Calculated properties

formula  symmetry  functional  unit cell volume [Å³]  number of atoms in the cell
Ta5Mo4  I4/mmm, tetragonal  EAM (force field)  302.9  18